MgZrAgZn (F-43m)
functional: DFT-r2SCAN
unscreened free-carrier plasma energy ħω_p: 4.87 eV
lowest plasmon frequency: 12.98 eV
plasmonic figure of merit −ε′/ε″ at 633 nm: 0.13
solar absorptance of an opaque sample: 44 %
VLT (10 nm film): 29 %
average interband ε₂ between 800 and 2500 nm: 22

Lu5Ga3 (P63/mcm)
functional: DFT-r2SCAN
unscreened free-carrier plasma energy ħω_p: 1.89 eV
lowest principal unscreened plasma frequency: 1.74 eV
lowest plasmon frequency: 13.97 eV
plasmonic figure of merit −ε′/ε″ at 633 nm: 0.11
solar absorptance of an opaque sample: 45 %
VLT (10 nm film): 27 %